Calculated properties

| compound | symmetry | case | theory | remark | energy gain of the trapped state over the delocalized state [eV] |
|---|---|---|---|---|---|
| As₂TeSe₂ | C2/m | small hole polaron | r2SCAN+rVV10 | The perfect crystal gains by a distortion that a defect or a carrier set off in another calculation, so it is probably unstable at 0 K, and these numbers are for the undistorted form; no self-trapped carrier was found | 0.00 |